Computed values

magnesium molybdenum nitride Mg3MoN4 (space group P63mc), (21-30) surface by r²SCAN → surface energy 1.31 J/m2
lanthanum copper oxide LaCuO3 (space group Pbcm), (010) surface, 12.6 Å slab by HISS (remark: doubtful: it includes the strain energy of another functional's geometry) → surface energy 1.08 J/m2
chromium tantalum sulfide Cr2Ta2S7 (space group P3), (10-11) surface by r²SCAN → surface energy 0.61 J/m2
Sr6SiSn2 (space group P-62m), (10-10) surface, 22.4 Å film by PET-MAD-S 1.6 (machine-learned potential) → surface energy 0.65 J/m2
Y2Pd2Al intermetallic (space group P4/mbm), (101) surface, 11.7 Å slab by r²SCAN+SOC (remark: doubtful: it includes the strain energy of another functional's geometry) → surface energy 1.30 J/m2
monoclinic HfO2(110), 3.6 Å slab by HSE12 (remark: doubtful: it includes the strain energy of another functional's geometry) → surface energy 1.24 J/m2
La2In intermetallic (space group Pnma), (010) surface, 5.5 Å slab by r²SCAN+SOC (remark: doubtful: it includes the strain energy of another functional's geometry) → surface energy 0.74 J/m2
Co5Ni2 intermetallic (space group C2/m), (001) surface, 16.2 Å slab by vdW-DF2 (remark: doubtful: it includes the strain energy of another functional's geometry) → surface energy 1.94 J/m2
Co5Al6 intermetallic (space group Immm), (101) surface, ISPIN = 1 by GGA-PBEsol → surface energy 2.45 J/m2
copper beryllium boride Cu2Be3B (space group R-3m), (10-11) surface by GGA-PBEsol → surface energy 1.82 J/m2
Ga7Cu8SbO16(130) (space group C2/m) by r²SCAN → surface energy 0.62 J/m2
Ba5Cr5O14 (space group P-3m1), (11-20) surface by r²SCAN → surface energy 0.85 J/m2
RbCl2F(110) (space group P4/mmm), 11.2 Å slab by WC → surface energy 0.11 J/m2
orthorhombic Cu2BaS2(210), outermost layer S, subsurface S and Ba by r²SCAN → surface energy 0.57 J/m2
ZnYAsO(001) (space group P4/nmm) by r²SCAN → surface energy 0.83 J/m2
barium zirconium oxide Ba6ZrO8 (space group Fm-3m), (100) surface by r²SCAN → surface energy 0.46 J/m2
CaNi4In6 intermetallic (space group P-6m2), (20-21) surface, ISPIN = 1 by r²SCAN → surface energy 0.94 J/m2
zinc nickel oxide Zn2NiO4 (space group P4122), (001) surface, ISPIN = 1 by r²SCAN+U → surface energy 1.34 J/m2
lithium gallium sulfide Li5GaS4 (space group P-42m), (100) surface, another termination by r²SCAN (remark: may be polar) → surface energy 1.65 J/m2
Zr6RuO (space group P-1), (100) surface by r²SCAN → surface energy 1.65 J/m2
NaBaBS3 (space group P21/c), (100) surface by r²SCAN+rVV10 → surface energy 0.50 J/m2
Ba3RhC3N3 (space group P63/m), (0001) surface, 11.5 Å film by vdW-DF-cx (remark: doubtful: it includes the strain energy of another functional's geometry) → surface energy 0.77 J/m2
SrO2H2(201) (space group Pnma) by r²SCAN+rVV10 → surface energy 0.45 J/m2
Na7LiSr8Mn8H48 (space group Cm), (001) surface by r²SCAN (remark: may be polar) → surface energy 0.40 J/m2